Simulation summary

At the rev-vdW-DF2 level, Sr3CaBa2F6 (space group C2/m) (remark: doubtful: it includes the strain energy of another functional's geometry) shows a formation energy of -2.97 eV per atom.

According to HISS, PdMoHf2 (space group P4/mmm) has a bulk modulus of 161 GPa.